Calculated properties

Q: What does MACE-MPA-0 (machine-learned potential) give for MgO₂ (magnesium peroxide) (space group R3̄m)?
A: The unit cell volume (hexagonal axes) is 94.27 Å³ and the number of atoms in the cell is 9.

Q: What does GGA-PBEsol give for SrCa₂La (space group P4/mmm)?
A: The cell volume is 163.5 Å³ and the number of formula units Z is 1.

Q: What does r²SCAN give for K₃Cu₈Se₆ (space group C2/m)?
A: The cell volume (34 atoms) is 688.5 Å³.

Q: What does r²SCAN give for Ni₃ZnSi₂ (space group P6/mmm)?
A: The unit cell volume is 77.14 Å³, the number of atoms in the cell is 6 and the volume per atom is 12.86 Å³.